We ran DFT-r2SCAN on SrIrO3 (R-3c) and found that its net spin moment is 0.20 μ_B/atom.